Rh₃Bi₁₄ intermetallic in Fddd, No. 70 / r2SCAN+rVV10 / cell volume V 3820 Å³ / number of atoms in the cell 136
ZrCuSiAs-type AsLaMnO / DFT (r2SCAN) / unit cell volume (Z = 2) 153.9 Å³